DFT results

Within r2SCAN, monoclinic LiU₂PuS₄ in P2/m, No. 10 is found to have an energy above the ground-state hull of 38 meV atom⁻¹, a cohesive energy Ec of 5.28 eV per atom, a total DOS at the Fermi energy of 0.40 per eV per atom, an unrenormalized Sommerfeld coefficient γ0 of 7.60 mJ/(mol K²), a density of 8.16 g cm⁻³ and a spin-orbit-corrected formation energy per atom of -1.808 eV per atom.